[MACE-MPA-0 (machine-learned potential)] AlGa₂N₃ (P3m1): unit cell volume (12 atoms) = 136.2 Å³, volume per atom = 11.35 Å³
[DFT-PBE] PtCoGe2 (Pmc21): conventional cell volume (8 atoms) = 119.8 Å³